First-principles data

DFT (r2SCAN) gives Sr5(PO4)3Br (P63/m) a ρ of 4.28 g/cm³, an E_hull (compound itself excluded from the hull) of -17 meV per atom and an atomisation energy per atom of 5.72 eV atom⁻¹.